Benchmark for InF3 (R-3c)

### Formation energy
| source | value | notes |
|---|---|---|
| SCAN | -2.789 eV/atom | calculated |
| DFT-PBEsol | -2.501 eV/atom | calculated |
| DFT (LDA) | -2.677 eV/atom | calculated |
| r²SCAN+rVV10 | -2.832 eV/atom | calculated |
| DFT-r2SCAN | -2.804 eV/atom | calculated |
| PBE0 | -2.675 eV/atom | calculated |
| PBE+D3 | -2.505 eV/atom | calculated |
| revPBE+D3 | -2.431 eV/atom | calculated |
| MS2 | -2.416 eV/atom | calculated |
| LAK | -2.988 eV/atom | calculated |
| DFT-PBE | -2.492 eV/atom | calculated |
| rev-vdW-DF2 | -2.569 eV/atom | calculated |
| DFT-HSE06 | -2.659 eV/atom | calculated |
| BLYP | -2.54 eV/atom | calculated |
| expt. | -1189.9 kJ/mol, or -3.0831 eV/atom | formation enthalpy, 298 K |

### Band gap
| source | value | notes |
|---|---|---|
| HSE06@PBE | 6.35 eV | calculated |
| PBEsol+D3(BJ) | 4.13 eV | calculated |
| r²SCAN with spin-orbit coupling, on the r²SCAN structure | 5.13 eV | calculated |
| GW (G₀W₀@PBEsol) | 7.45 eV | calculated |
| DFT-PBE | 4.01 eV | calculated |
| PBEsol-1/2, on the r²SCAN structure | 7.00 eV | calculated |
| GW (G₀W₀@r²SCAN) | 8.56 eV | calculated |
| G₀W₀@r²SCAN | 8.50 eV | calculated |
| DFT-PBEsol | 4.17 eV | calculated |
| DFT (LDA) | 3.98 eV | calculated |
| DFT-r2SCAN | 5.13 eV | calculated |
| PBE0 | 7.08 eV | calculated |
| r²SCAN+U | 5.13 eV | calculated |
| DFT-HSE06 | 6.45 eV | calculated |
| expt. | 8.2 eV | - |

### Entropy at 300 K
| source | value | notes |
|---|---|---|
| PET-OMAD-S (machine-learned potential) | 110.4 J/(K mol InF3) | calculated |
| DFT-PBEsol | 109.7 J/(K mol InF3) | calculated |
| expt. | 110 J/(mol K) | standard entropy, 298 K |